First-principles data

compound	space group	system	functional	remark	result
HgZnTe2 (mercury zinc telluride)	I-42d	at 3 GPa	HSE06	-	computed minimum direct band gap 1.186 eV
RuIrO4	I41md	(100) surface, 9.5 Å film	LDA	-	vacuum work function 5.77 eV
Tl4Dy3BiS8 (thallium dysprosium bismuth sulfide)	R-3m	-	r2SCAN+rVV10 shifted to the HSE06 gap	4f levels left out	computed absorption threshold measured from the band-gap energy 0.79 eV; optical absorption edge at 10 μm⁻¹ (direct transitions only) 2.92 eV; direct optical absorption coefficient α at λ = 589 nm 0.00 per μm; ideal solar cell efficiency for a 0.5 μm thick absorber with direct absorption only 9.4 %
Y2Ag	Pnma	-	r2SCAN	-	g(EF) 0.89 per eV per atom
Sr2AlGeP	P21/m	Sr-site Li (Li_{Sr}), site 2e at 0.18 0.25 0.4, in the growth that favours it most	r2SCAN+rVV10 with HSE06 band edges	-	E_form (EF at midgap) 1.63 eV
La3YSb2 (lanthanum yttrium antimonide)	Immm	-	r2SCAN+rVV10	-	shear modulus μ 29.6 GPa; elastic modulus 75.6 GPa; Poisson's ratio 0.28; ρ_calc 6.50 g cm⁻³; bulk modulus B 56.0 GPa; A^U 0.40
Sc4P3 (scandium phosphide)	R-3m	-	r2SCAN	-	g(EF) 0.31 per eV per atom
Li2Ni3(P2O7)2	P21/c	-	r2SCAN+U	-	average Bader volume per Li atom 3.4 Å^3; average Bader volume per Ni atom 9.0 Å^3; average Bader volume per P atom 2.8 Å^3; average Bader volume per O atom 14.3 Å^3
Ag2SnSiS4	Pmn21	-	r2SCAN	signs depend on the cell's orientation	linear EO (Pockels) coefficient r51 4.62 pm/V; linear EO (Pockels) coefficient r13 1.53 pm/V; linear EO (Pockels) coefficient r42 1.46 pm/V; linear EO (Pockels) coefficient r23 0.80 pm/V; linear EO (Pockels) coefficient r33 -0.22 pm/V
Zn2TcBr8 (zinc technetium bromide)	C2/m	-	HSE06	-	computed Eg (direct) 2.04 eV
Hf2Zr2S5Te3	Pm	nanosheet, 3 layers	r2SCAN+D3(BJ)	doubtful	vacuum work function 5.10 eV
Cd2(SO4)(OH)2	C2/c	Cd-site Li (Li_{Cd}), in the growth that favours it most	r2SCAN with HSE06 band edges	further charges may be stable	E_form at the VBM (q = +1) 2.52 eV; E_form at the VBM (q = 0) 1.86 eV; E_form at the VBM (q = -1) 3.47 eV
CaBi2O6 (calcium bismuth oxide)	P-31m	(0001) surface plane	HSE06, as a correction to r2SCAN+rVV10	-	surface HSE06 ionization potential 7.26 eV; HSE06 electron affinity of the most stable surface 4.61 eV
Ba2GaSbO	P21/m	-	r2SCAN + spin-orbit coupling	The undoped crystal's own electrons and holes change the coefficient by 10 μV/K or more up to 10¹⁹ per cm³ at 600 K and up to 10²⁰ at 900 K, and the second set's often at heavier doping and lower temperature too. Those values, of which some even have their sign reversed, hang on the gap, and on giving electrons and holes the same relaxation time. r2SCAN usually makes a gap too narrow. HSE06 gives these bands a gap of 0.51 eV	ni at 300 K 1.3e+16 cm⁻³; ni at 600 K 1.2e+18 cm⁻³; ni at 900 K 8.2e+18 cm⁻³
intermetallic RhIr2	Immm	-	r2SCAN	-	TDDFT absorption depth at 30.4 nm 12.6 nm; TDDFT absorption depth at 58.4 nm 3.5 nm; 30.4 nm reflectivity calculated with time-dependent DFT 3.2 %; 58.4 nm reflectivity calculated with time-dependent DFT 29.6 %
vacancy-ordered double perovskite Cs2ZrCl6(110)/tetragonal CuInSe2(110) heterostructure	-	-	r2SCAN+rVV10 with HSE06 band edges	-	valence band offset ΔEv (positive if lower in the substrate) -3.09 eV; conduction band offset ΔEc (positive if lower in the substrate) 1.09 eV
Mg8IrAu2	C2/m	-	r2SCAN	-	wavelength of the dip in R(λ) 570 nm; R_min at the reflectivity dip 59 %
CaMg4Zn2	P42/mnm	-	r2SCAN	-	spectral width of the hyperbolic regime 0.00 eV; average imaginary part of the interband relative permittivity (800–2500 nm) 59
glassy 88.3HfO2–8.4Al2O3–3.4La2O3 (mol%)	-	-	r2SCAN+rVV10	a learned potential made the glass	volumetric mass density 8.516 g cm⁻³; Young's modulus E 139.082 GPa; mean cation coordination number 6.163; average bond length 2.108 Å; formation energy -3.670 eV/atom
ZnBeSe2 (zinc beryllium selenide)	Pmn21	at 300 K	r2SCAN	-	intragrain lattice thermal conductivity along a for a grain size of 100 nm 10 W/(m K); b-axis lattice thermal conductivity of a single 100 nm grain 6.7 W/(m K); intragranular κ_lat along the c axis (grain size 100 nm) 7.4 W/(m K)
ZrF4 (zirconium fluoride)	P21/c	-	r2SCAN	without LO-TO splitting	top zone-centre optical mode 650 1/cm
Ca6AuN3Br2	P-3m1	-	r2SCAN	-	energy above the hull (EAH) 7 meV atom⁻¹; atomization energy per atom 4.14 eV/atom; ρ_calc 4.36 g cm⁻³; formation energy E_f calculated with spin–orbit coupling (SOC) -1.384 eV/atom
intermetallic Mn2Fe3Zn	P4/mmm	-	r2SCAN	-	unscreened free-electron (Drude) plasma energy 3.29 eV; smallest principal value of unscreened ħω_p 2.52 eV; lowest volume plasmon energy Ep 12.48 eV; LSPR quality factor −ε′/ε″ (λ = 633 nm) 0.27; total solar absorptance of an opaque surface 37 %; visible light transmission (VLT) through a 10 nm film 20 %
P-4m2 HgCdTe2(100) [zincblende (110)] on I-42d CuGaSe2(110)	-	-	r2SCAN+rVV10	-	interfacial work of separation 0.299 J/m²; minimum interfacial distance 2.71 Å; interface dipole potential -0.519 eV
Li2UZrO6	R3	-	r2SCAN	-	energy above the hull (EAH) 48 meV atom⁻¹; atomization energy per atom 6.25 eV/atom; ρ_calc 6.18 g cm⁻³; formation energy E_f calculated with spin–orbit coupling (SOC) -3.146 eV/atom
Ga(010) on Ta-terminated TaN(0001) (tungsten carbide structure)	-	-	r2SCAN+rVV10	-	interfacial work of separation 3.76 J/m²; Young–Dupré contact angle 0 °; interface spacing 2.16 Å
InPO4	I41/amd	on the lattice of LuPO4	r2SCAN	-	mean nearest-neighbour distance 1.670 Å; mean In-site bond distance (CN = 8) 2.288 Å
Pt4Ge3Si	Pm	-	r2SCAN	-	g(EF) 0.23 per eV per atom
LaPdGaZn	R3m	-	PET-OMAD-S (machine-learned potential)	-	lowest ω_opt(Γ) (< 0 if imaginary) 88.04 1/cm
Zr2Cu3	P4/nmm	-	r2SCAN	-	number of interstitial electrons per formula unit 0.15
Sn(SeO3)2	P21/c	-	r2SCAN	-	average Bader volume per Sn atom 9.9 Å^3; average Bader volume per Se atom 15.9 Å^3; average Bader volume per O atom 15.6 Å^3
ZrTaNbMoS8	Pmm2	-	HSE12s	-	largest local magnetic moment (spin contribution) 0.478 μB